DFT results

orthorhombic NbFeSi2(2 1 0) slab (Pbam, no. 55)
functional: r2SCAN
surface energy γ: 2.2 J m-2